r2SCAN+U run on orthorhombic CoF2 (Pbcn) finished: d_NN(Co–F) = 2.03 angstrom
DFT-r2SCAN run on tetragonal V5Mn4Ru (P4/mmm) finished: mean Bader effective charge Q_B of V = 0.70 e, mean Bader effective charge Q_B of Mn = -0.56 e, mean Bader effective charge Q_B of Ru = -1.24 e
r2SCAN+U run on orthorhombic CsNiIrF6 (Imma) finished: Cs 5p PDOS per atom integrated over occupied states = 6.0, barycentre of the filled part of the Cs 5p band referenced to the valence band edge E_v = -7.44 eV, Ni 3d PDOS per atom integrated over occupied states = 8.1, barycentre of the filled part of the Ni 3d band referenced to the valence band edge E_v = -3.12 eV, Ir 5d PDOS per atom integrated over occupied states = 6.9, barycentre of the filled part of the Ir 5d band referenced to the valence band edge E_v = -1.91 eV
DFT-r2SCAN run on tetragonal Zr5Si4 (P4_12_12) finished: rms Fermi velocity √⟨v_F²⟩ = 0.26 ×10⁶ m/s, ħω_ln = 22 meV, λ-weighted rms phonon frequency √⟨ω²⟩ = 26 meV, λ⟨ω²⟩ = 240 meV², energy below which phonons contribute 50% of the EPC constant λ = 20 meV, phonon cutoff energy = 50 meV
r2SCAN+rVV10 with HSE06 band edges run on 1L-Mo0.75W0.25Te2/1L-MgAl2Se4 (remark: this method failed a lab check: barrier for holes) finished: hole barrier from MgAl2Se4 into Mo0.75W0.25Te2 = -0.420 eV
DFT-PBEsol run on foordite (SnNb2O6), -3% biaxial strain in the (001) plane finished: ε(0) = 64.4
DFT-r2SCAN run on monoclinic LaAg2O4 (C2/c) (remark: without LO-TO splitting) finished: maximum zone-center phonon frequency (no LO-TO splitting) = 556 cm-1
r2SCAN+U run on Ra3Y2Cu2PtO10 (C2/m) finished: electric field gradient V_zz at Y = -6.60 ×10²¹ V/m², electric field gradient asymmetry η at the yttrium nucleus = 0.92, electric field gradient V_zz at Cu = -8.89 ×10²¹ V/m², electric field gradient asymmetry η at the copper nucleus = 0.25, Cu NQCC (absolute value) = 47.3 MHz, frequency of the uppermost Cu NQR line = 23.9 MHz
DFT-r2SCAN run on LiVTeO6 (P-31c) finished: mean Bader effective charge Q_B of Li = 0.93 e, mean Bader effective charge Q_B of V = 2.37 e, mean Bader effective charge Q_B of Te = 3.43 e, mean Bader effective charge Q_B of O = -1.12 e
DFT-r2SCAN run on orthorhombic V4WRu3 (Pmmm) finished: reflectivity at 450 nm = 63 %, reflectivity at 550 nm = 61 %, reflectivity at 633 nm = 61 %, reflectivity at 650 nm = 62 %
DFT-r2SCAN run on SnCO3 (Pnma) finished: electron density-of-states effective mass = 2.3 m₀, electron effective density of states (Nc) at 300 K = 8.6e+19 cm⁻³, energy offset of the second conduction band from the first = 0.14 eV, m_h = 1.3 m₀, m*_DOS,h = 3.1 m₀, hole effective density of states (Nv) at 300 K = 1.4e+20 cm⁻³
DFT-r2SCAN run on orthorhombic NiCo3Si8 (Cmmm), -1.6% biaxial strain in the (001) plane finished: longest Co bond length in the first coordination shell = 2.297 angstrom, perpendicular strain ε_⊥ along the (001) normal = 1.316 %
DFT-r2SCAN run on orthorhombic MgZnPdO4 (Imma) finished: per-axis rms displacement of Mg atoms from equilibrium at 298 K = 0.070 angstrom, per-axis rms displacement of Zn atoms from equilibrium at 298 K = 0.076 angstrom, per-axis rms displacement of Pd atoms from equilibrium at 298 K = 0.053 angstrom, per-axis rms displacement of O atoms from equilibrium at 298 K = 0.070 angstrom
DFT-r2SCAN run on cubic TiCuAuIn (F-43m) finished: L* value = 69, CIE 1976 a* coordinate = 7, CIE 1976 b* coordinate = -8, chroma in the CIE L*a*b* colour space = 10
r2SCAN+rVV10 run on rhombohedral RbK2Ag3Bi2 (R-3m) finished: calculated E_gap = 1.22 eV
r2SCAN with HSE06 band edges run on BaGe2O5 (Cmce), Co on Ge's site, site 8f at 0 0.17 0.82 finished: luminescence band width at 300 K for capture of a hole by the defect with charge -1 = 0.54 eV
DFT (LDA) run on Mo2Re2S5Te2Se (Pm) (remark: doubtful: it includes the strain energy of another functional's geometry) finished: energy of mixing ΔE_mix (reference states: Mo2Re2S5Te3 and Mo2Re2S5Se3, both in space group Pm) = -5.575 meV/atom
DFT-r2SCAN run on monoclinic La2YGa2 (C2/m) finished: volume = 28.6 Å³/atom
DFT-r2SCAN run on NiPd5Zn6 (Cmmm) finished: maximum ρλ over the transport axes = 15.4 ×10⁻¹⁶ Ω m²
DFT-r2SCAN run on trigonal BaYNi2P2 (P-3m1) finished: electric field gradient V_zz at Ba = -18.7 ×10²¹ V/m², electric field gradient asymmetry η at the barium nucleus = 0.00, Ba NQCC (absolute value) = 107 MHz, frequency of the uppermost Ba NQR line = 53.4 MHz, electric field gradient V_zz at Y = -1.61 ×10²¹ V/m², electric field gradient asymmetry η at the yttrium nucleus = 0.00
DFT-r2SCAN run on RhPtCuAl3 (Pmm2) finished: D_calc = 7.439 g/cc, mean nearest-neighbour distance = 2.469 angstrom, cell parameter a = 4.106 angstrom, b-axis lattice constant = 4.274 angstrom, c lattice constant = 5.629 angstrom, mean Rh-site bond distance (CN = 10) = 2.794 angstrom
PBEsol+DMFT run on trigonal TiZn2 (P-3m1) finished: largest long-lived d-shell local moment in the paramagnetic state = 0.251 μ_B, largest equal-time local magnetic moment of any d shell = 1.788 μ_B, quasiparticle mass renormalization = 1.245
DFT-HSE06 run on rhombohedral Sr2ZrPbO6 (R3) finished: average electron effective mass = 0.46 m₀
DFT-r2SCAN run on tetragonal La2Ni2Sn (P4/mbm) finished: formation energy from the elements = -0.51 eV per atom